phonons alone in r²SCAN, at 300 K run on Li2PtH2 [I4/mmm] finished: electronic mean free path ℓ at room temperature calculated with r²SCAN = 55.5 nm
phonons alone in r²SCAN, at 300 K run on K3Ca2Cu2 [P-6m2] finished: electronic mean free path ℓ at room temperature calculated with r²SCAN = 33.1 nm
phonons alone in r²SCAN, at 300 K run on Ba2PtH4 [I4/mmm] finished: electronic mean free path ℓ at room temperature calculated with r²SCAN = 7.4 nm
phonons alone in r²SCAN, at 300 K run on Sc2Mg2HgCd3 [R3m] finished: electronic mean free path ℓ at room temperature calculated with r²SCAN = 13.4 nm